formula, symmetry, functional, remark, net magnetic moment [μB/formula unit]
La2RuIr5, P-3m1, r2SCAN+rVV10, the magnetic order is undecided, 0.98
Ag2IrF6, "C2/m, monoclinic", r2SCAN, the magnetic order is undecided, 1.00
La2PdPtBi2, "I-42d, tetragonal", HSE06, -, 0.00
TaFe2B, "Cmcm, orthorhombic", r2SCAN, -, 0.00
HgMn2S3, "P3m1, trigonal", r2SCAN, -, 0.00
CsOsF6, R-3, r2SCANh, other calculations of this phase find no net moment, 3.00
B2 NiMn, "Pm-3m, cubic", PBEsol, -, 4.29
MgZrF6 (magnesium hexafluorozirconate), "Fm-3m, cubic", r2SCAN, -, 0.00
TlCo2SbO6, Cmcm, r2SCAN, -, 0.00
UW4C4, I4/m, r2SCAN, -, 1.63
CsRb2Ag3As2, "R-3m, rhombohedral", r2SCAN+rVV10, -, 0.00
Y4GaTe3, Cmmm, r2SCAN, -, 0.00